r2SCAN gives TiSc₂N₃ (P3̄m1) a cell volume of 64.24 Å³ and a number of formula units Z of 1.

PBEsol gives BaCa3O4 (Cmmm) a cell volume of 247.1 Å³ and a number of formula units Z of 2.

PBEsol gives In₄Pt (Im3̄m) a cell volume of 247.3 Å³, a number of formula units Z of 2 and a volume per atom of 24.73 Å³.

r2SCAN predicts that CoCeSi (Pnma) has a cell volume (Z = 4) of 202.1 Å³.